* Ni3Cs2S4 in Fmmm: r²SCAN+rVV10 V/N 24 A^3/atom
* cubic PbCsBr3: DFT (PBE) mass density 4.45 g/cm³, E_compound − E_competing phases 15 meV per atom, E_coh 2.87 eV/atom; vs observed: PbCsBr3 (orthorhombic, Pnma): density 4.87 g/cm³ (300 K)
* RbLaCd3Se5 in P3m1: r²SCAN+rVV10 enthalpy of formation -1.3 eV/atom
* Sn2MgP2 in R-3m: HSE06+D3 calculated bandgap energy 0.0 eV